{"compound": "Rb4OIBr", "space_group": "Cmcm", "method": "r²SCAN+rVV10", "convex hull distance ΔE_hull [meV per atom]": 16, "cohesive energy per atom [eV atom⁻¹]": 2.85, "ρ [g/cm³]": 3.60, "formation enthalpy with spin-orbit coupling [eV atom⁻¹]": -1.548}
{"compound": "CsRaVSe4", "space_group": "P21/m, monoclinic", "method": "r²SCAN+rVV10", "convex hull distance ΔE_hull [meV per atom]": 0.0, "cohesive energy per atom [eV atom⁻¹]": 4.07, "ρ [g/cm³]": 5.13, "formation enthalpy with spin-orbit coupling [eV atom⁻¹]": -1.468}
{"compound": "C6H18N2O6S2Zn", "space_group": "C2/c, monoclinic", "method": "r²SCAN+rVV10", "convex hull distance ΔE_hull [meV per atom]": 134, "cohesive energy per atom [eV atom⁻¹]": 4.08, "ρ [g/cm³]": 1.75}
{"compound": "(BrF4)(AsF6)", "space_group": "P-1, triclinic", "method": "r²SCAN+rVV10", "convex hull distance ΔE_hull [meV per atom]": 2, "cohesive energy per atom [eV atom⁻¹]": 2.77, "ρ [g/cm³]": 3.24}